Calculated properties

With r2SCAN+U, we obtain for a random mixed crystal of YV<sub>0.625</sub>Al<sub>0.375</sub>O<sub>3</sub> (Pnma, orthorhombic) a mixing energy of 9.3 meV/atom, an interaction parameter of 0.199 eV per shared site, a net spin moment of 0.25 μB/atom, a density of 5.45 g/cm³ and a volume above Vegard's law of 0.3 %.